DFT results

| Formula | Space group | Method | Result |
|---|---|---|---|
| CaLa₃Co₂O₈ (calcium lanthanum cobalt oxide) | No. 8 | r2SCAN+U and HSE06 | piezoelectric stress coefficient e33 maximized over crystal orientation 0.33 C/m²; max. longitudinal piezo coefficient d 2.3 pC/N; maximum piezoelectric strain constant in shear 3.3 pC/N; magnitude of the hydrostatic piezoelectric coefficient dh 1.5 pC/N; maximum longitudinal piezoelectric voltage coefficient g33* 12.3 mV m/N; highest electromechanical coupling constant K² (thickness mode) 0.2 % |
| GaAlAsP | R3m | r²SCAN | piezoelectric stress coefficient e33 maximized over crystal orientation 0.14 C/m²; max. longitudinal piezo coefficient d 1.1 pC/N; maximum piezoelectric strain constant in shear 1.9 pC/N; magnitude of the hydrostatic piezoelectric coefficient dh 0.1 pC/N; maximum longitudinal piezoelectric voltage coefficient g33* 11.0 mV m/N; highest electromechanical coupling constant K² (thickness mode) 0.1 % |
| SiSeS | No. 46 | r2SCAN+rVV10 and r2SCAN | piezoelectric stress coefficient e33 maximized over crystal orientation 0.02 C/m²; magnitude of the hydrostatic piezoelectric coefficient dh 0.6 pC/N; highest electromechanical coupling constant K² (thickness mode) 0.1 %; highest electromechanical coupling k² in the thickness-shear mode 0.2 %; largest thin-film piezoelectric coefficient e31,f 0.03 C/m²; energy-harvesting figure of merit FOM_max 0.02 GPa |
| Sr₃Cr₂HfO₉ (strontium chromium hafnium oxide) | No. 5 | r2SCAN+U and HSE06 | piezoelectric stress coefficient e33 maximized over crystal orientation 1.07 C/m²; max. longitudinal piezo coefficient d 3.7 pC/N; maximum piezoelectric strain constant in shear 4.8 pC/N; magnitude of the hydrostatic piezoelectric coefficient dh 2.7 pC/N; maximum longitudinal piezoelectric voltage coefficient g33* 12.5 mV m/N; highest electromechanical coupling constant K² (thickness mode) 1.2 % |